Calculated properties

[r2SCAN] Ti4Fe5Ga in P4/mmm: ΔE_hull = 112 meV/atom, energy of cohesion = 4.67 eV atom⁻¹, density of states at the Fermi energy = 0.23 per eV per atom, band-structure Sommerfeld coefficient γ_band = 5.3 mJ/(mol K²), ρ = 7.17 g/cc
[r2SCAN] Y2Ru2Al in Immm: ΔE_hull = 0.0 meV/atom, energy of cohesion = 5.39 eV atom⁻¹, density of states at the Fermi energy = 0.68 per eV per atom, band-structure Sommerfeld coefficient γ_band = 8.05 mJ/(mol K²), ρ = 6.75 g/cc
[r2SCAN] Ta2Nb3W in Cmmm: ΔE_hull = 34 meV/atom, energy of cohesion = 7.20 eV atom⁻¹, density of states at the Fermi energy = 1.16 per eV per atom, band-structure Sommerfeld coefficient γ_band = 16.44 mJ/(mol K²), ρ = 12.95 g/cc, formation enthalpy with spin-orbit coupling = -0.002 eV atom⁻¹
[r2SCAN] ZnInON in Pmc21: phonon contribution to the entropy (T = 50 K) = 8.4 J/(mol K), phonon contribution to the entropy (T = 100 K) = 27.2 J/(mol K), phonon contribution to the entropy (T = 200 K) = 62.4 J/(mol K), phonon contribution to the entropy (T = 298 K) = 91.6 J/(mol K), phonon contribution to the entropy (T = 600 K) = 152.8 J/(mol K), phonon contribution to the entropy (T = 1000 K) = 202.0 J/(mol K)
[r2SCAN] Ni2PtZn in I-4m2: ΔE_hull = 55 meV/atom, energy of cohesion = 4.38 eV atom⁻¹, density of states at the Fermi energy = 0.67 per eV per atom, band-structure Sommerfeld coefficient γ_band = 6.28 mJ/(mol K²), ρ = 12.62 g/cc, formation enthalpy with spin-orbit coupling = -0.253 eV atom⁻¹
[r2SCAN] BiTiRuO6 in P312: phonon contribution to the entropy (T = 50 K) = 18.0 J/(mol K), phonon contribution to the entropy (T = 100 K) = 54.0 J/(mol K), phonon contribution to the entropy (T = 200 K) = 126.9 J/(mol K), phonon contribution to the entropy (T = 298 K) = 189.9 J/(mol K), phonon contribution to the entropy (T = 600 K) = 325.8 J/(mol K), phonon contribution to the entropy (T = 1000 K) = 435.6 J/(mol K)
[r2SCAN] YMgAg4Al2 in R-3m: ΔE_hull = 87 meV/atom, energy of cohesion = 3.28 eV atom⁻¹, density of states at the Fermi energy = 0.43 per eV per atom, band-structure Sommerfeld coefficient γ_band = 8.16 mJ/(mol K²), ρ = 6.67 g/cc
[r2SCAN] Al5As2PSe3 in Pmm2: constant-volume heat capacity at 50 K = 62 J/(mol K), constant-volume heat capacity at 100 K = 130 J/(mol K), constant-volume heat capacity at 200 K = 209 J/(mol K), constant-volume heat capacity at 298 K = 241 J/(mol K), constant-volume heat capacity at 600 K = 265 J/(mol K), constant-volume heat capacity at 1000 K = 271 J/(mol K)
[r2SCAN, quasi-harmonic to first order, at constant pressure, with the electrons' part, if any] Pr2TaNbO8 in C2: r2SCAN isobaric heat capacity at 300 K = 236 J/(mol K)
[PBEsol+DMFT] MgCoFe2B in P4/mmm: electronic heat capacity coefficient = 116.60 mJ/(mol K²)
[r2SCAN] MgAg3Al in P21/c: ΔE_hull = 23 meV/atom, energy of cohesion = 2.89 eV atom⁻¹, density of states at the Fermi energy = 0.29 per eV per atom, band-structure Sommerfeld coefficient γ_band = 3.45 mJ/(mol K²), ρ = 7.31 g/cc
[r2SCAN] Pd2Pt8Ge in C2/m: ΔE_hull = 58 meV/atom, energy of cohesion = 5.32 eV atom⁻¹, density of states at the Fermi energy = 1.05 per eV per atom, band-structure Sommerfeld coefficient γ_band = 27.3 mJ/(mol K²), ρ = 18.38 g/cc, formation enthalpy with spin-orbit coupling = -0.080 eV atom⁻¹